Simulation summary

AlPtTa (Cmcm, no. 63) by DFT-HSE06 => volume 15.5 Å³/atom
YAuIn2 (P4/mmm) by DFT-r2SCAN => volume 22.7 Å³/atom
α-MgPd$_{3}$ (I4/mmm, no. 139) by DFT-r2SCAN => volume 15.2 Å³/atom
SSe$_{2}$TeZn$_{4}$ (P$\bar{4}$m2, no. 115) by DFT-HSE06 => volume 23.7 Å³/atom